Q: What does LDA give for Pd2GeSi (Fm-3m)?
A: The unit cell volume is 227.4 Å³, the number of formula units Z is 4 and the volume per atom is 14.21 Å³.

Q: What does r2SCAN+rVV10 give for GdOsC2 (Amm2)?
A: The unit cell volume (Z = 2) is 111.6 Å³.

Task: estimate the r²SCAN result for LiLa4RhO8 (Cmmm).
Answer: unit cell volume (Z = 2) 410.2 Å³

Task: estimate the r²SCAN result for ScTiW2C4 (P-3m1).
Answer: unit cell volume 84.64 Å³ and number of atoms in the cell 8

Q: What does rev-vdW-DF2 give for SBr3Cl (Pc)?
A: The unit cell volume is 303.9 Å³ and the number of atoms in the cell is 10.

Task: estimate the r²SCAN result for FrLiCuPo2 (I-4m2).
Answer: unit cell volume 329.5 Å³ and number of formula units Z 2

Task: estimate the PET-OMAD-S (machine-learned potential) result for Sc3MoN4 (P2/c).
Answer: unit cell volume (16 atoms) 169.0 Å³

Task: estimate the SCAN+rVV10 result for TiNb2 (Cmcm).
Answer: unit cell volume 209.1 Å³ and number of formula units Z 4

Q: What does r²SCAN give for Ce2ON (R-3m)?
A: The unit cell volume (hexagonal axes) is 193.8 Å³ and the number of atoms in the cell is 12.

Q: What does r²SCAN give for calcium copper oxychloride (I4/mmm)?
A: The unit cell volume is 225.7 Å³, the number of atoms in the cell is 14 and the volume per atom is 16.12 Å³.

Q: What does revPBE+D3 give for wurtzite AlN (P63mc)?
A: The unit cell volume is 41.36 Å³, the number of formula units Z is 2 and the volume per atom is 10.34 Å³.

Q: What does PET-OMATPES (a learned potential that was trained on r2SCAN), at its own relaxed structure and not DFT's give for rocksalt europium sulfide?
A: The unit cell volume (8 atoms) is 201.0 Å³ and the volume per atom is 25.13 Å³.

Q: What does r²SCAN give for Y4CoRh3 (P4/mmm)?
A: The unit cell volume is 158.9 Å³, the number of atoms in the cell is 8 and the volume per atom is 19.86 Å³.

Q: What does GGA-PBEsol give for MgZnSeTe (Cc)?
A: The unit cell volume (16 atoms) is 435.3 Å³ and the volume per atom is 27.21 Å³.

Q: What does r2SCAN+rVV10 give for Ba2Ni2Ir (R-3m)?
A: The unit cell volume (hexagonal axes, Z = 3) is 423.8 Å³.

Q: What does r²SCAN give for monoclinic silver(II) oxide?
A: The unit cell volume is 108.2 Å³ and the number of formula units Z is 4.